First-principles data

We ran r²SCAN on sodium aurate (Cmcm) (T = 300 K) and found that its κ-weighted median phonon group velocity for transport along the most conductive direction is 4.2 km s⁻¹ and its τ_median of heat carriers along the axis of largest κ is 2.3 ps.
We ran HSE06 on C3H6N4O5 (P21/c) and found that its computed minimum direct energy gap is 5.19 eV and its computed electronic band gap E_g with SOC included is 5.18 eV.
We ran r2SCAN with HSE06 band edges on a Ni_{Si} center in Ba₂Si₅N₈ (Pmn2₁) (on the 4b lattice site at 0.25, 0.66, 0.19) (remark: further charges may be stable) and found that its FWHM at 300 K of the luminescence from hole capture by a centre of charge -2 is 0.57 eV.
When Ca2YWO6 (P21/c) is calculated with HSE06, the computed minimum direct energy gap is 1.36 eV.
We ran r²SCAN on Sc₃RhGa₂AlGe₂ (Amm2) and found that its shear modulus is 75.8 GPa, its Young's modulus is 186 GPa, its lateral contraction ratio ν is 0.22, its density is 5.88 g/cm3, its incompressibility K is 112 GPa and its universal anisotropy index A^U is 0.17.
When a-Si₀.₇₂Al₀.₂₈OxNy (N/(N+O) = 0.37) is calculated with r2SCAN+rVV10 (remark: a learned potential made the glass; this method failed its lab check; its conductivities tend to be low), the Allen–Feldman κ at 100 K is 0.465 W m⁻¹ K⁻¹, the Allen–Feldman κ at 150 K is 0.714 W m⁻¹ K⁻¹, the Allen–Feldman κ at 200 K is 0.899 W m⁻¹ K⁻¹, the Allen–Feldman κ at 250 K is 1.04 W m⁻¹ K⁻¹, the Allen–Feldman κ at 400 K is 1.28 W m⁻¹ K⁻¹ and the Allen–Feldman κ at 500 K is 1.36 W m⁻¹ K⁻¹.
We ran r²SCAN on Pd₅Pt₂Cu (I4/mmm) and found that its magnetic moment per atom is 0.00 μB/atom.
When C18H24Au2Cl2N8P2 (P-1) is calculated with r2SCAN+rVV10, the formation energy per atom is -0.08 eV/atom.
When a random mixed crystal of Cu₀.₇₅Ag₂.₂₅AsS₄ (Pmn2₁) is calculated with r²SCAN, the V/N is 21.3 Å3/atom.
We ran r2SCAN+U on BaZnMoF₇ (P2₁/c) and found that its electron effective mass is 0.61 m_e.
When valence-band holes in K₃Si(NO₃)F₆ (P6₃/mmc) is calculated with HSE06+SOC (remark: The holes are so heavy that they may hop rather than move in bands, which the calculation assumes), the thermoelectric power at 600 K and a carrier density of 1e+18 cm⁻³ is 740 μV/K, the thermoelectric power at 600 K and a carrier density of 1e+19 cm⁻³ is 542 μV/K, the thermoelectric power at 600 K and a carrier density of 1e+20 cm⁻³ is 343 μV/K and the thermoelectric power at 600 K and a carrier density of 1e+21 cm⁻³ is 141 μV/K.
We ran r²SCAN on VRh₂Pt₃ (Fddd) and found that its V-site V_zz is 1.11 ×10²¹ V/m², its abs(C_Q) for V is 1.39 MHz, its highest ν_NQR(V) is 0.297 MHz and its Rh-site V_zz is 1.19 ×10²¹ V/m².